Formula & Space group & System & Functional & Remark & Result \\
\hline
RuSi0.5Ge0.5 & P213 & random alloy & DFT-r2SCAN & - & mixing energy 12.4 meV/atom; interaction parameter 0.099 eV per shared site; density 9.20 g/cm³; volume above Vegard's law 0.1 % \\
Zr0.625Hf0.375O2 & P21/c & random alloy & DFT-r2SCAN & - & mixing energy 0.5 meV/atom; interaction parameter 0.006 eV per shared site; density 7.38 g/cm³; volume above Vegard's law 0.0 % \\
Sb1.75Rh0.25Se3 & P1 & random-alloy phase & r2SCAN+rVV10 & The cell didn't keep the structure that is given, since its atoms moved up to 1.3 Å from their sites, so its values are those of a distorted form & mixing energy 4.9 meV/atom; interaction parameter 0.112 eV per shared site; density 5.79 g/cm³; volume above Vegard's law 1.7 % \\
CuAl0.625Ga0.375S2 & I-42d & random-alloy phase & DFT-r2SCAN & - & mixing energy 0.7 meV/atom; interaction parameter 0.011 eV per shared site; density 3.84 g/cm³; volume above Vegard's law 0.0 % \\
Gd1.5Y0.5Ti2O7 & Fd-3m & random alloy & DFT-r2SCAN & - & mixing energy 0.1 meV/atom; interaction parameter 0.002 eV per shared site; net spin moment 0.00 μB/atom; density 6.18 g/cm³; volume above Vegard's law 0.0 % \\
Ni0.75Cu2.25Pt & Pm-3m & random-alloy phase & DFT-r2SCAN & - & mixing energy 29.2 meV/atom; interaction parameter 0.208 eV per shared site; net spin moment 0.19 μB/atom; density 12.83 g/cm³; volume above Vegard's law 0.2 % \\
Gd0.75Er0.25PdSi & Pmmn & random-alloy phase & DFT-r2SCAN & - & mixing energy 2.0 meV/atom; interaction parameter 0.032 eV per shared site; density 8.62 g/cm³; volume above Vegard's law 0.0 % \\
Zr0.75Sn0.25O2 & P21/c & random alloy & DFT-r2SCAN & - & mixing energy 34.9 meV/atom; interaction parameter 0.559 eV per shared site; density 6.08 g/cm³; volume above Vegard's law 0.0 % \\
Mo1.25Ta3.75Si3 & I4/mcm & random alloy & DFT-r2SCAN & - & mixing energy -7.4 meV/atom; interaction parameter -0.063 eV per shared site; density 11.91 g/cm³; volume above Vegard's law 0.0 % \\
Ta0.722Cr0.278Si2 & P6222 & random alloy & DFT-r2SCAN & - & mixing energy 51.6 meV/atom; interaction parameter 0.771 eV per shared site; net spin moment 0.01 μB/atom; density 8.10 g/cm³; volume above Vegard's law 1.3 % \\
Pb0.486Ba0.514Te & Fm-3m & random-alloy phase & r2SCAN+rVV10 & - & mixing energy 30.6 meV/atom; interaction parameter 0.245 eV per shared site; density 6.39 g/cm³; volume above Vegard's law 0.5 % \\
Nb0.75Ta2.25B4 & Immm & random alloy & DFT-r2SCAN & - & mixing energy -1.8 meV/atom; interaction parameter -0.022 eV per shared site; density 11.93 g/cm³; volume above Vegard's law 0.0 % \\
Co0.5Cu1.5MnSn & Fm-3m & random alloy & DFT-r2SCAN & - & mixing energy 4.2 meV/atom; interaction parameter 0.045 eV per shared site; net spin moment 1.18 μB/atom; density 8.53 g/cm³; volume above Vegard's law 0.5 % \\
BaMo0.65W0.35O4 & I41/a & random-alloy phase & DFT-r2SCAN & - & mixing energy 0.1 meV/atom; interaction parameter 0.002 eV per shared site; density 5.41 g/cm³; volume above Vegard's law 0.0 % \\
Ta0.722Nb0.278Ge2 & P6222 & random-alloy phase & DFT-r2SCAN & - & mixing energy -0.6 meV/atom; interaction parameter -0.010 eV per shared site; density 10.4 g/cm³; volume above Vegard's law 0.0 % \\